Calculated properties

Q: What does PET-OMat-S (machine-learned potential) give for In2SeS (space group P-3m1, no. 164) (remark: doubtful: it includes the strain energy of another functional's geometry)?
A: The heat of formation is -0.51 eV per atom.

Task: estimate the HSE06 result for K2MgCrF6 (potassium magnesium chromium fluoride) (space group P4/mmm, no. 123).
Answer: net spin moment 0.00 Bohr magnetons per atom

Q: What does r2SCAN give for BaHf2S4 (barium hafnium sulfide) (space group P2/m, no. 10)?
A: The mass density is 6.01 g/cm^3, the energy of cohesion is 5.72 eV per atom and the density of states at the Fermi energy is 0.363 per eV per atom.

Experiment gives Na2C2O4 (P21/c) a formation enthalpy of -1.7075 eV/atom (298 K).
Task: estimate the PBEsol result for Na2C2O4 (space group I4_1/amd, no. 141).
Answer: heat of formation -1.52 eV per atom